[DFT-LDA] PbCo11Si4 (space group Pm-3m): unit-cell volume = 173.2 Å³, number of formula units Z = 1
[r2SCAN+rVV10] TlSnSbO6 (space group P-421m): unit-cell volume (Z = 2) = 226.4 Å³
[r²SCAN] Pt2SrS3 (space group P41212): unit cell volume (Z = 4) = 554.9 Å³
[PET-OMat-S (machine-learned potential)] Ta2TiCN2 (space group P-3m1): unit cell volume (Z = 1) = 63.50 Å³
[r²SCAN] MgHfN2 (space group R-3m): unit cell volume (hexagonal axes) = 133.4 Å³, number of formula units Z = 3, volume per atom = 11.12 Å³
[PET-OMat-S (machine-learned potential)] TaLi3Te4 (space group P-43m): unit cell volume (8 atoms) = 295.7 Å³, volume per atom = 36.96 Å³
[PET-OMAD-S (machine-learned potential)] HfNbB2 (space group Pmn21): unit cell volume = 95.24 Å³, number of atoms in the cell = 8
[GGA-PBEsol] Ga3In2P3Te3 (space group Pmm2): unit cell volume = 288.1 Å³, number of atoms in the cell = 11
[r²SCAN] LaAlMo2O6 (space group C2/m): unit cell volume (Z = 2) = 262.2 Å³
[r²SCAN] VWCN (space group R3m): volume of the conventional unit cell (hexagonal axes, Z = 3) = 117.2 Å³, volume per atom = 9.767 Å³
[GGA-PBEsol] Mo2W3 (space group Fmmm): conventional cell volume = 310.5 Å³, number of formula units Z = 4
[MACE-MPA-0 (machine-learned potential)] ordered In0.5Al0.5P0.25Sb0.25As0.5 (space group Cmm2): cell volume V = 432.0 Å³, number of atoms in the cell = 16
[MEAM (force field)] FeCo7 (space group Fm-3m): cell volume V (Z = 4) = 358.2 Å³
[r²SCAN] Mg3Sc (space group Pm-3n): conventional cell volume = 189.2 Å³, number of formula units Z = 2
[EAM (force field)] Al2Ti (space group P-3m1): cell volume (Z = 1) = 51.88 Å³
[r²SCAN] SbAl3As4 (space group P3m1): volume of the conventional unit cell (Z = 1) = 203.5 Å³